Computed values

With r2SCAN, we obtain for V2Co3Ga3 (space group Immm) a nearest neighbours (Co–Ga) of 2.48 Å and a nearest neighbours (V–V) of 2.49 Å.
With r2SCAN, we obtain for Zr2AuGa (space group P4/mmm) a nearest neighbours (Zr–Ga) of 2.93 Å and a nearest neighbours (Zr–Au) of 2.99 Å.
With r2SCAN+rVV10, we obtain for AsCl5 (space group Pmmn) a nearest neighbours (As–Cl) of 2.15 Å.
Calculations on C<sub>2</sub>H<sub>10</sub>CdCl<sub>4</sub>N<sub>2</sub> (ethylenediammonium tetrachlorocadmate) (space group P2<sub>1</sub>/c) with r2SCAN+rVV10 yield a nearest neighbours (N–H) of 1.03 Å, a nearest neighbours (H–C) of 1.09 Å, a nearest neighbours (H–Cl) of 2.16 Å and a nearest neighbours (Cd–Cl) of 2.58 Å.
With r2SCAN, we obtain for Y<sub>2</sub>Zn<sub>16</sub>Al (space group R3m) a nearest neighbours (Zn–Zn) of 2.52 Å, a nearest neighbours (Zn–Al) of 2.57 Å, a nearest neighbours (Y–Zn) of 3.03 Å and a nearest neighbours (Y–Al) of 3.09 Å.
With r2SCAN, we obtain for SrCa<sub>2</sub>MgPd (space group P4/mmm) a nearest neighbours (Mg–Pd) of 2.69 Å, a nearest neighbours (Ca–Pd) of 2.80 Å and a nearest neighbours (Sr–Ca) of 3.88 Å.
Calculations on V2Pd9Ag (space group P4/mmm) with r2SCAN yield a nearest neighbours (V–Pd) of 2.65 Å, a nearest neighbours (Pd–Pd) of 2.72 Å and a nearest neighbours (Pd–Ag) of 2.75 Å.
With r2SCAN, we obtain for Ba<sub>3</sub>Sr<sub>6</sub>Ca<sub>2</sub> (space group C2/m) a nearest neighbours (Sr–Ca) of 4.07 Å, a nearest neighbours (Ba–Ba) of 4.09 Å and a nearest neighbours (Sr–Sr) of 4.09 Å.